1. Ba₂OSe (space group Pmn2₁), O-site N (N_O): r²SCAN+rVV10 with HSE06 band edges (remark: further charges may be stable) ZPL position for electron capture by a center of charge 0 1.56 eV, lattice relaxation energy for electron capture by the 0 charge state 0.63 eV, avg. phonon energy (e⁻ capture at q = 0) 25 meV, HR factor S, lower limit (e⁻ capture, charge state 0) 25.3, classical barrier for nonradiative electron capture in the 0 charge state 0.35 eV, PL peak position for radiative electron capture by the 0 charge state 0.93 eV
2. Y4Ga2O9 (space group P21/c), Mg on Y's site, site 4e at 0.27 0.1 0.8: r²SCAN with HSE06 band edges ZPL position for electron capture by a center of charge 0 4.01 eV, lattice relaxation energy for electron capture by the 0 charge state 1.39 eV, avg. phonon energy (e⁻ capture at q = 0) 49 meV, HR factor S, lower limit (e⁻ capture, charge state 0) 28.6, classical barrier for nonradiative electron capture in the 0 charge state 1.23 eV, PL peak position for radiative electron capture by the 0 charge state 2.61 eV
3. B-Ta₂O₅, Ta-site Zr (Zr_Ta): r²SCAN with HSE06 band edges ZPL position for electron capture by a center of charge 0 3.86 eV, lattice relaxation energy for electron capture by the 0 charge state 1.20 eV, avg. phonon energy (e⁻ capture at q = 0) 54 meV, HR factor S, lower limit (e⁻ capture, charge state 0) 22.1, classical barrier for nonradiative electron capture in the 0 charge state 1.48 eV, PL peak position for radiative electron capture by the 0 charge state 2.66 eV
4. ZnIn₂Se₂S₂ (space group P1), In-site Mg (Mg_In), Wyckoff site 1a, x = 0.5, y = 0.49, z = 0.0: r²SCAN+rVV10 with HSE06 band edges (remark: further charges may be stable) ZPL position for electron capture by a center of charge 0 1.73 eV, lattice relaxation energy for electron capture by the 0 charge state 0.48 eV, avg. phonon energy (e⁻ capture at q = 0) 21 meV, HR factor S, lower limit (e⁻ capture, charge state 0) 22.3, classical barrier for nonradiative electron capture in the 0 charge state 0.81 eV, PL peak position for radiative electron capture by the 0 charge state 1.25 eV
5. ordered Mg₀.₂₅Zn₀.₇₅S (space group P4̄3m), Zn-site Li (Li_Zn): r²SCAN with HSE06 band edges (remark: further charges may be stable) ZPL position for electron capture by a center of charge 0 3.07 eV, lattice relaxation energy for electron capture by the 0 charge state 0.62 eV, avg. phonon energy (e⁻ capture at q = 0) 30 meV, HR factor S, lower limit (e⁻ capture, charge state 0) 20.6, classical barrier for nonradiative electron capture in the 0 charge state 2.43 eV, PL peak position for radiative electron capture by the 0 charge state 2.45 eV
6. zinc-blende ZnS, S-site N (N_S): HSE06 (remark: further charges may be stable) ZPL position for electron capture by a center of charge 0 3.04 eV, lattice relaxation energy for electron capture by the 0 charge state 0.50 eV, avg. phonon energy (e⁻ capture at q = 0) 35 meV, HR factor S, lower limit (e⁻ capture, charge state 0) 14.4, classical barrier for nonradiative electron capture in the 0 charge state 3.25 eV, PL peak position for radiative electron capture by the 0 charge state 2.55 eV
7. ordered GaSb₀.₁₂₅As₀.₈₇₅ (space group F4̄3m), Ga-site Cr (Cr_Ga), site multiplicity 16, Wyckoff letter e, coordinates 0.13 0.13 0.13: HSE06 zero-phonon line (ZPL) for hole capture at q = -1 0.68 eV, Franck–Condon shift for hole capture at charge -1 0.13 eV, mean phonon energy Eph for capture of a hole by the -1 charge state 23 meV, Huang–Rhys factor S (lower bound, hole capture, q = -1) 5.6, classical energy barrier for hole capture by multiphonon emission at charge -1 0.60 eV, Eem (radiative h⁺ capture, initial charge -1) 0.55 eV
8. Sr₆SnO₈ (space group Fm3̄m), Sn on the Sr site (Sn_Sr): r²SCAN with HSE06 band edges (remark: further charges may be stable) zero-phonon line (ZPL) for hole capture at q = 0 2.17 eV, Franck–Condon shift for hole capture at charge 0 0.99 eV, mean phonon energy Eph for capture of a hole by the 0 charge state 47 meV, classical energy barrier for hole capture by multiphonon emission at charge 0 0.35 eV, Eem (radiative h⁺ capture, initial charge 0) 1.18 eV, PL FWHM (300 K, hole capture, initial charge 0) 0.60 eV
9. antifluorite K2PtCl6 (space group Fm-3m), interstitial Li: r²SCAN+rVV10 with HSE06 band edges (remark: further charges may be stable) zero-phonon line (ZPL) for hole capture at q = 0 2.14 eV, Franck–Condon shift for hole capture at charge 0 0.87 eV, mean phonon energy Eph for capture of a hole by the 0 charge state 30 meV, Huang–Rhys factor S (lower bound, hole capture, q = 0) 29.2, classical energy barrier for hole capture by multiphonon emission at charge 0 0.46 eV, Eem (radiative h⁺ capture, initial charge 0) 1.27 eV
10. SnGe3O8 (space group Immm), Ge vacancy, site 2b at 0 0.5 0.5: r²SCAN with HSE06 band edges (remark: further charges may be stable) ZPL position for electron capture by a center of charge -1 1.78 eV, lattice relaxation energy for electron capture by the -1 charge state 0.42 eV, avg. phonon energy (e⁻ capture at q = -1) 66 meV, HR factor S, lower limit (e⁻ capture, charge state -1) 6.3, classical barrier for nonradiative electron capture in the -1 charge state 1.11 eV, PL peak position for radiative electron capture by the -1 charge state 1.36 eV
11. rhombohedral SmOF, F vacancy (V_F): r²SCAN with HSE06 band edges (remark: further charges may be stable) zero-phonon line (ZPL) for hole capture at q = 0 4.71 eV
12. MgGa₂SiN₄ (space group I4̄2m), Si-site Al (Al_Si): r²SCAN with HSE06 band edges ZPL position for electron capture by a center of charge 0 3.32 eV, lattice relaxation energy for electron capture by the 0 charge state 0.60 eV, avg. phonon energy (e⁻ capture at q = 0) 67 meV, HR factor S, lower limit (e⁻ capture, charge state 0) 8.8, classical barrier for nonradiative electron capture in the 0 charge state 3.10 eV, PL peak position for radiative electron capture by the 0 charge state 2.72 eV